Simulation summary

Q: What does r²SCAN give for Rh2AgGe (Fm-3m)?
A: The volume of the unit cell is 232.0 Å³, the number of formula units Z is 4 and the volume per atom is 14.50 Å³.

Q: What does r²SCAN give for Zr2Ir2SbAs (P-4m2)?
A: The unit cell volume is 121.0 Å³, the number of formula units Z is 1 and the volume per atom is 20.17 Å³.

Q: What does PET-OMAD-S+D3(BJ) (machine-learned potential) give for MoSSe (P-3m1)?
A: The unit cell volume is 209.1 Å³, the number of formula units Z is 4 and the volume per atom is 17.43 Å³.

Task: estimate the r²SCAN+rVV10 result for MgSc2TaS6 (C2/m).
Answer: unit cell volume (80 atoms) 1616 Å³